Calculated properties

Compound; Space group; Method; (ρλ)_max (worst transport axis) [×10⁻¹⁶ Ω m²]
Dy12Re5C15; P-62m, no. 189; r²SCAN; 54.3